r²SCAN+SOC gives wurtzite GeSi (P63mc) (remark: The undoped crystal's own electrons and holes change the coefficient by 10 μV/K or more up to 10¹⁸ per cm³ at 600 K and up to 10¹⁹ at 900 K, and the second set's often at heavier doping and lower temperature too. Those values, of which some even have their sign reversed, hang on the gap, and on giving electrons and holes the same relaxation time. r2SCAN usually makes a gap too narrow. HSE06 gives these bands a gap of 0.91 eV) a Seebeck coefficient along a at zero doping and T = 600 K of -237 μV K⁻¹, a Seebeck coefficient along a at zero doping and T = 900 K of -205 μV K⁻¹, a Seebeck tensor component S_cc at 600 K without doping of -166 μV K⁻¹ and a Seebeck tensor component S_cc at 900 K without doping of -115 μV K⁻¹.

r²SCAN+rVV10 predicts that O6 Ru2 S1 (P-1) (remark: the magnetic order is undecided) has a site magnetic moment (max.) of 0.74 μB, a μ_0M of 0.00 T and an abs((N_↑ − N_↓)/(N_↑ + N_↓)) at E_F of 35 %.